Simulation summary

At the r2SCAN level, MnGa in R-3m shows a heat capacity Cv at 50 K of 13.6 J/(mol K), a heat capacity Cv at 100 K of 31.8 J/(mol K), a heat capacity Cv at 200 K of 44.0 J/(mol K), a heat capacity Cv at 298 K of 47.0 J/(mol K), a heat capacity Cv at 600 K of 49.2 J/(mol K) and a heat capacity Cv at 1000 K of 49.6 J/(mol K).

At the r2SCAN+U level, KNiAl2(PO4)3·2H2O in C2/c shows a heat capacity Cv at 50 K of 55 J/(mol K), a heat capacity Cv at 100 K of 142 J/(mol K), a heat capacity Cv at 200 K of 278 J/(mol K), a heat capacity Cv at 298 K of 368 J/(mol K), a heat capacity Cv at 600 K of 500 J/(mol K) and a heat capacity Cv at 1000 K of 558 J/(mol K).

According to r2SCAN, GaO in Immm has a heat capacity Cv at 50 K of 6.2 J/(mol K), a heat capacity Cv at 100 K of 17.0 J/(mol K), a heat capacity Cv at 200 K of 32.2 J/(mol K), a heat capacity Cv at 298 K of 39.8 J/(mol K), a heat capacity Cv at 600 K of 46.8 J/(mol K) and a heat capacity Cv at 1000 K of 48.8 J/(mol K).

According to r2SCAN+U, NaBaCe2(CO3)4F in P63/mmc has a heat capacity Cv at 50 K of 84 J/(mol K), a heat capacity Cv at 100 K of 195 J/(mol K), a heat capacity Cv at 200 K of 294 J/(mol K), a heat capacity Cv at 298 K of 346 J/(mol K), a heat capacity Cv at 600 K of 439 J/(mol K) and a heat capacity Cv at 1000 K of 485 J/(mol K).

According to r2SCAN+rVV10, KPaAs2 in R-3m has a heat capacity Cv at 50 K of 38.8 J/(mol K), a heat capacity Cv at 100 K of 74.4 J/(mol K), a heat capacity Cv at 200 K of 92.4 J/(mol K), a heat capacity Cv at 298 K of 96.4 J/(mol K), a heat capacity Cv at 600 K of 98.8 J/(mol K) and a heat capacity Cv at 1000 K of 99.6 J/(mol K).

At the r2SCAN level, In6AsO12 in R-3 shows a heat capacity Cv at 50 K of 70 J/(mol K), a heat capacity Cv at 100 K of 169 J/(mol K), a heat capacity Cv at 200 K of 304 J/(mol K), a heat capacity Cv at 298 K of 376 J/(mol K), a heat capacity Cv at 600 K of 445 J/(mol K) and a heat capacity Cv at 1000 K of 464 J/(mol K).

According to r2SCAN+rVV10, ScInTe3 in Cmc2_1 has a heat capacity Cv at 50 K of 59.5 J/(mol K), a heat capacity Cv at 100 K of 96.5 J/(mol K), a heat capacity Cv at 200 K of 116.0 J/(mol K), a heat capacity Cv at 298 K of 120.5 J/(mol K), a heat capacity Cv at 600 K of 123.5 J/(mol K) and a heat capacity Cv at 1000 K of 124.5 J/(mol K).

According to r2SCAN+rVV10, SrCaY4S8 in R3m has a heat capacity Cv at 50 K of 85 J/(mol K), a heat capacity Cv at 100 K of 197 J/(mol K), a heat capacity Cv at 200 K of 294 J/(mol K), a heat capacity Cv at 298 K of 322 J/(mol K), a heat capacity Cv at 600 K of 342 J/(mol K) and a heat capacity Cv at 1000 K of 347 J/(mol K).